Simulation summary

CuAs₂O₆ (C2/m, #12) was studied in r2SCAN meta-GGA, where its cell volume V equals 178.7 Å³ and its number of formula units Z equals 2.

intermetallic Mg₃CuHg₅ (I4mm, #107) was studied in r2SCAN meta-GGA, where its cell volume V equals 357.8 Å³ and its number of formula units Z equals 2.

Li4Ca(O2)3 (P-6c2) was studied in r²SCAN+rVV10, where its cell volume V equals 228.1 Å³ and its number of formula units Z equals 2.

Within r2SCAN meta-GGA, copper beryllium selenide (CuBeSe₂) (P4̄m2, #115) is found to have a cell volume V (Z = 1) of 74.32 Å³.